Calculated properties

Al₆Y₂La in P6/mmm was studied in r2SCAN, where its bulk resistivity times mean free path along the axis where the product is largest equals 22.3 ×10⁻¹⁶ Ω m².